Within DFT (r2SCAN), LiNp3O12Tl2 in R-3m is found to have an energy above hull of 87 meV/atom, a cohesive energy of 5.26 eV/atom, a density of 7.19 g/cm³ and a formation energy with spin-orbit coupling of -2.348 eV/atom.